First-principles data

We ran r²SCAN+rVV10 on CsLaZnSe₃ (space group Cmcm) and found that its quadrupole coupling size (La) is 26.7 MHz, its highest NQR line (La) is 5.71 MHz, its field gradient Vzz (Zn) is -4.67 ×10²¹ V/m², its field gradient's asymmetry (Zn) is 0.12, its quadrupole coupling size (Zn) is 13.8 MHz and its highest NQR line (Zn) is 4.12 MHz.

We ran DFT (r2SCAN) on NbV₃W₄ (space group P4/mmm) and found that its interband ε2 (0.5 eV) is 46, its interband ε2 (0.75 eV) is 31, its interband ε2 (1 eV) is 26, its interband ε2 (1.25 eV) is 25, its interband ε2 (1.5 eV) is 25 and its interband ε2 (2 eV) is 24.

When ZrSn₂F₈ (space group C2/m) is calculated with r²SCAN+rVV10, the volume is 16.7 Å³ per atom.

When N on the Se site in Mg₂ZnSeS₂ (space group Cmc2₁) (at the defect's most favorable μ limit) is calculated with r²SCAN with HSE06 band edges (remark: further charges may be stable), the formation energy with Fermi level in mid gap is 1.91 eV.

We ran r²SCAN with HSE06 band edges on Ti vacancy in geikielite (MgTiO3) (space group R-3) and found that its transition level above valence band (+4/+3) is 0.70 eV, its transition level below conduction band (+4/+3) is 4.61 eV, its transition level above valence band (+1/0) is 1.83 eV, its transition level below conduction band (+1/0) is 3.48 eV, its transition level above valence band (0/-3) is 2.41 eV and its transition level below conduction band (0/-3) is 2.90 eV.

We ran r²SCAN with HSE06 band edges on largely disordered BaNi/ZrO₂ (remark: a learned potential made the glass; doubtful) and found that its hole barrier is 4.453 eV.

We ran r²SCAN+rVV10 on C₁₆H₁₂ (space group P2₁/c) and found that its elastic constant (C11) is 36.5 GPa, its elastic constant (C12) is 6.1 GPa, its elastic constant (C13) is 7.9 GPa, its elastic constant (C22) is 13.7 GPa, its elastic constant (C23) is 10.7 GPa and its elastic constant (C33) is 14.3 GPa.

We ran QSGW on palladium(II) sulfide (space group P4₂/mmc) and found that its calculated band gap is 1.01 eV. In experiments on PdS (P42/m), the band gap is 1.6 eV.

When Ti₄V₂Ga₃C₃ (space group C2/c) is calculated with DFT (r2SCAN), the field gradient Vzz (V) is 2.21 ×10²¹ V/m², the field gradient's asymmetry (V) is 0.33, the quadrupole coupling size (V) is 2.77 MHz and the highest NQR line (V) is 0.588 MHz.

When the Zr₅Fe₄Rh(101) surface (space group P4/mmm) (thickness t = 6.2 Å) is calculated with DFT (LDA), the work function is 3.44 eV.

We ran DFT (r2SCAN) on Zr₃Ru₂Pd (space group P4/mmm) and found that its quadrupole coupling size (Pd) is 23.8 MHz and its highest NQR line (Pd) is 7.13 MHz.

When NaBaAs (space group F4̄3m) is calculated with PBEsol+D3(BJ), the bulk modulus is 31 GPa.

When the BaSbF₅(010) surface (space group Pbcm) (terminated by 2 F over Sb, from the bulk band edges) is calculated with hybrid DFT (HSE06), the surface ionization energy is 7.78 eV.

When Hf₂ZnC (space group R3̄m) is calculated with DFT (r2SCAN), the states at Fermi level with spin-orbit coupling is 0.44 per eV per atom and the cohesive energy with spin-orbit coupling is 5.93 eV/atom.

When BaSrMgTe₃ (space group Pnma) is calculated with r²SCAN+rVV10, the rms displacement at 298 K (Ba, a) is 0.119 Å, the rms displacement at 298 K (Ba, b) is 0.103 Å, the rms displacement at 298 K (Ba, c) is 0.124 Å, the rms displacement at 298 K (Sr, a) is 0.146 Å, the rms displacement at 298 K (Sr, b) is 0.117 Å and the rms displacement at 298 K (Sr, c) is 0.119 Å.

When BaRhCu₂ (space group R3m) is calculated with DFT (r2SCAN), the unscreened plasma energy of free electrons is 4.28 eV, the least unscreened plasma energy over polarisations is 2.34 eV, the lowest plasmon is 6.37 eV, the sunlight absorbed by an opaque piece is 47 %, the daylight through a 10 nm film is 30 % and the width of hyperbolic range is 0.00 eV.